a-Zr₂Al₂O₇, missing aluminum atom, site-to-site average by HSE06 (remark: this method missed its lab check; a learned potential made the glass; only 3 of 6 sites gave a value) -> vertical level above valence band (charge -3 to -2) 0.61 eV, vertical level below conduction band (charge -3 to -2) 4.61 eV
Y₄Ir₇Sn₆ (Im3̄m), 119Sn Mössbauer effect by r2SCAN -> isomer shift against CaSnO3 or SnO2 (Sn) 1.51 mm/s, quadrupole splitting (Sn) -0.06 mm/s, field gradient Vzz (Sn) 0.74 ×10²¹ V/m², field gradient's asymmetry (Sn) 0.00
a-Hf–Zr–Al–Si–O–N (24.5 at.% Hf, 6.1 at.% Zr, 3.6 at.% Al, 1.8 at.% Si, 51.1 at.% O and 12.8 at.% N) by r²SCAN+rVV10 (remark: a learned potential made the glass) -> electronic dielectric constant 4.76, static dielectric constant 20.5
C₆H₁₄O (C2/m) by r²SCAN+rVV10 -> electrons per atom (filled shells, C 2p) 3.0, band centre from the valence band top (filled shells, C 2p) -4.24 eV, electrons per atom (filled shells, H 1s) 0.7, band centre from the valence band top (filled shells, H 1s) -4.55 eV, electrons per atom (filled shells, O 2p) 4.5, band centre from the valence band top (filled shells, O 2p) -2.97 eV
Zr₃Zn₄Se (I4/mcm) by r2SCAN -> states at the Fermi level 0.62 per eV per atom
a-AsSeS (atomic ratio As:Se:S = 7:24:69) by r²SCAN+rVV10 (remark: a learned potential made the glass; its conductivities tend to be high) -> Cahill-Pohl minimum thermal conductivity at 300 K 0.28 W/(m K), Cahill-Pohl minimum thermal conductivity at high temperature 0.28 W/(m K), longitudinal speed of sound 2.29 km/s, transverse speed of sound 1.21 km/s
ThSiS (I4/mmm) by r²SCAN + spin-orbit coupling (remark: The undoped crystal's own electrons and holes change the coefficient by 10 μV/K or more up to 10²¹ per cm³ at 300 K, up to 10²¹ at 600 K and up to 10²¹ at 900 K, and the second set's often at heavier doping and lower temperature too. Those values hang on the overlap, and on giving electrons and holes the same relaxation time. r2SCAN can close a real gap. HSE06 gives these bands no gap) -> undoped carriers of each sign (300 K) 3.9e+20 per cm³, undoped carriers of each sign (600 K) 4.7e+20 per cm³, undoped carriers of each sign (900 K) 5.9e+20 per cm³
P63/mmc Cr2AlC(0001) on Fm-3m ZrO2(111) by r²SCAN+rVV10 -> shortest distance across 1.99 Å, interface dipole 0.75 eV
HfCo₂Sn (P4₂/mmc) by PBEsol -> density of states within about 0.4 eV of the Fermi level 0.781 states/eV per atom, spin polarisation near the Fermi level -15.03 %, largest spin moment on one atom 0.635 μB, magnetocrystalline anisotropy (positive for an easy axis) -0.053 meV/atom, magnetocrystalline anisotropy per volume (positive for an easy axis) -0.572 MJ/m³, orbital moment of the most magnetic element 0.045 μB
Na3SbO3 (I-43m), Cr on Sb's site by r²SCAN with HSE06 band edges -> unpaired electrons (charge 0) 3, unpaired electrons (charge -1) 2
Ag3Ni3PdO8 (C2/m) by r²SCAN+U -> states at the Fermi level per eV per atom of its element (Ag 4d) 0.10, states at the Fermi level per eV per atom of its element (Ni 3d) 0.20, states at the Fermi level per eV per atom of its element (Pd 4d) 0.032, states at the Fermi level per eV per atom of its element (O 2p) 0.15
InGaS2 (P21/m), +1.6% biaxial strain in the (010) plane by r2SCAN -> lowest optical phonon at the zone centre (negative if imaginary) 35.94 cm⁻¹
In₃Al₂AsSb₄ (R3m), +2% biaxial strain parallel to (101̄0), zero out-of-plane strain by r2SCAN -> lowest optical phonon at the zone centre (negative if imaginary) 30.10 cm⁻¹
Ca₃HfZr₂N₆ (C2/m), missing zirconium atom, growth conditions giving the lowest defect formation energy by r²SCAN with HSE06 band edges (remark: further charges may be stable) -> formation energy with Fermi level in mid gap 6.30 eV
Ba₂Ru₃O₁₀ (C2/m) by r2SCAN -> rms displacement along one axis at 0 K (Ba) 0.038 Å, rms displacement along one axis at 0 K (Ru) 0.031 Å, rms displacement along one axis at 0 K (O) 0.059 Å
Ti₃VIn₂C₂ (P3m1) by r2SCAN -> nearest neighbours (V–C) 2.06 Å, nearest neighbours (Ti–C) 2.11 Å, nearest neighbours (V–In) 2.93 Å, nearest neighbours (Ti–In) 3.02 Å